First-principles data

| crystal | symmetry | method | calculated least direct gap by G0W0 with spin-orbit coupling [eV] | calculated excess of the least direct gap over the band gap by G0W0 with spin-orbit coupling [eV] |
|---|---|---|---|---|
| WZ aluminium arsenide | - | G0W0@r2SCAN (with r2SCAN's spin-orbit coupling added) | 2.92 | 0.24 |
| tetragonal SrCa4O5 | #87 | G0W0@r2SCAN (with r2SCAN's spin-orbit coupling added) | 6.33 | 0.09 |
| orthorhombic potassium pentafluorotellurate(IV) | #57 | G0W0@r2SCAN (with r2SCAN's spin-orbit coupling added) | 9.34 | 0.25 |
| monoclinic Ga8O5(BO4)(BO3)3 | #8 | G0W0@r2SCAN (with r2SCAN's spin-orbit coupling added) | 6.00 | 0.02 |